Calculated properties

crystal; symmetry; functional; result
V3NbO8; Pmmm, no. 47; PBEsol; "conventional cell volume 122.8 Å³; number of atoms in the cell 12"
Rh2Ce3Ge7; C2/m, no. 12; r²SCAN; conventional cell volume (Z = 4) 970.6 Å³
LiCsB2Cl8; R-3, no. 148; r2SCAN+rVV10; "conventional cell volume (hexagonal axes) 834.8 Å³; number of atoms in the cell 36; volume per atom 23.19 Å³"
GaNiIr2; P4/mmm, no. 123; optB86b-vdW; "conventional cell volume 52.80 Å³; number of formula units Z 1"
Bi2In2CuAg; F222, no. 22; r²SCAN; "conventional cell volume (24 atoms) 567.2 Å³; volume per atom 23.63 Å³"
Co4PdPt3; P-6m2; EAM (force field); "conventional cell volume (Z = 1) 102.2 Å³; volume per atom 12.77 Å³"
SnGe3O4; R-3m, no. 166; PBEsol; conventional cell volume (hexagonal axes, 24 atoms) 348.9 Å³
V2Nb; I41/amd, no. 141; MS-PBEl; "conventional cell volume (Z = 4) 180.7 Å³; volume per atom 15.06 Å³"
SnSi5; P-3m1; WC; conventional cell volume (12 atoms) 261.9 Å³
Al4In2Te5Se; Cm, no. 8; r2SCAN+D3(BJ); "conventional cell volume (24 atoms) 765.9 Å³; volume per atom 31.91 Å³"
AgYGe; P63/mmc, no. 194; PBEsol; conventional cell volume (6 atoms) 123.3 Å³
NpTe; Fm-3m; LDA; conventional cell volume (Z = 4) 220.6 Å³